DFT results

r2SCAN with the gap of HSE06, with independent particles predicts that MgTi10WO24 (Immm) has a 248 nm k value of the film of 1.42 and a n_film(248 nm) of 3.20.
r2SCAN, with independent particles predicts that Mn5Ga (Cmmm) has a 248 nm k value of the film of 2.79 and a n_film(248 nm) of 2.04.